First-principles data

Crystal & Symmetry & Method & Result \\
\hline
ZnAlPS & No. 31 & HSE06 & volume of the conventional unit cell 161.6 Å³; number of formula units Z 2; volume per atom 20.20 Å³ \\
NiCuZn2 & No. 47 & PBE & volume of the conventional unit cell (4 atoms) 50.19 Å³; volume per atom 12.55 Å³ \\
cubic boron monoarsenide & - & PBE & volume of the conventional unit cell (8 atoms) 111.7 Å³ \\
NiTaNbMo3 & No. 35 & LDA & volume of the conventional unit cell (12 atoms) 179.2 Å³ \\
PbMg2SeTe2 & No. 156 & r²SCAN & volume of the conventional unit cell 208.4 Å³; number of formula units Z 1; volume per atom 34.73 Å³ \\
Ta10C9 & C2/m & r²SCAN & volume of the conventional unit cell (Z = 2) 439.3 Å³; volume per atom 11.56 Å³ \\
Ca3Ag3SiP2 & No. 189 & r²SCAN & volume of the conventional unit cell 180.2 Å³; number of atoms in the cell 9; volume per atom 20.02 Å³ \\
CdHg3ZnSe5 & No. 160 & AM05 & volume of the conventional unit cell (hexagonal axes) 833.8 Å³; number of atoms in the cell 30 \\
MgCd4S4Se & R3m & PW91 & volume of the conventional unit cell (hexagonal axes) 789.0 Å³; number of formula units Z 3 \\
TaW3 & Cmmm & PBEsol & volume of the conventional unit cell 128.5 Å³; number of formula units Z 2 \\
arsenious oxide & No. 159 & MACE-MPA-0 (machine-learned potential) & volume of the conventional unit cell 377.4 Å³; number of formula units Z 4 \\
C18H12AuS12 & No. 2 & r2SCAN+D3(BJ) & volume of the conventional unit cell 546.7 Å³; number of formula units Z 1 \\
Ba3MgSb2O9 & No. 194 & r2SCAN+D4 & volume of the conventional unit cell (Z = 2) 426.3 Å³ \\
CdZnSeTe & No. 156 & PET-OMat-S (machine-learned potential) & volume of the conventional unit cell 237.9 Å³; number of formula units Z 2 \\
LaY3O4F4 & No. 107 & PBEsol & volume of the conventional unit cell 330.4 Å³; number of atoms in the cell 24 \\
Hf2PbN & No. 194 & r²SCAN & volume of the conventional unit cell 137.9 Å³; number of atoms in the cell 8 \\